First-principles data

DFT-PBEsol run on Al4NP2As (Pmm2) finished: cell volume = 142.7 Å³, number of formula units Z = 1